crystal & space group & system & theory & computed band gap [eV] & experimental value \\
\hline
Ru$_2$SSe$_4$Zn & Pca2$_1$, No. 29 & - & HSE06 & 1.49 & - \\
Cs2AgSbCl6 double perovskite & Fm-3m & at 6 GPa & MS2 & 1.12 & - \\
BrClK$_2$ & P4/mmm, No. 123 & - & HSE06 & 5.90 & - \\
Br$_6$Cs$_2$NePd & Fm$\bar{3}$m, No. 225 & - & HSE06 & 1.88 & - \\
TaIrCo2 & P4/mmm & - & optB88-vdW & 0.00 & - \\
lithium hydroxide & P4/nmm, No. 129 & ε_[100] = +1.5%, uniaxial & GLLB-SC & 8.26 & - \\
potassium phosphide & Fm$\bar{3}$m, No. 225 & - & PBEsol & 0.94 & - \\
Br$_3$Cl$_3$OsTl$_2$ & Fmm2, No. 42 & +3.6% isotropic strain within the (001) plane & PBEsol & 0.00 & - \\
α-lithium gallium oxide & R$\bar{3}$m, No. 166 & - & PBEsol & 3.98 & LiGaO2 (orthorhombic, Pna21): band gap = 5.6 eV \\
hafnium tin selenide HfSn$_2$Se$_6$ & C2/m, No. 12 & two-dimensional structure, N = 2 layers & HSE06@PBE & 0.91 & - \\
cesium lithium vanadium sulfide Cs$_3$LiVS$_5$ & P$\bar{1}$, No. 2 & - & r²SCAN & 1.46 & - \\
K2Ge3O7 & P42/mnm & - & r²SCAN+rVV10 & 3.28 & - \\
ZB indium(III) phosphide & - & - & PW91 & 0.47 & band gap = 1.34 eV (zinc blende, 300 K) \\
Ra2Ca2Bi2O & I4/mmm & - & HSE06 & 0.93 & - \\
zinc-blende cadmium sulphide & - & - & GW (G0W0 from PBE) & 1.93 & band gap = 2.4 eV (sphalerite) \\
C$_2$MoSi & P6$_3$mc, No. 186 & P3m1-ordered, unlike-pair fraction 50% & PBEsol & 0.00 & - \\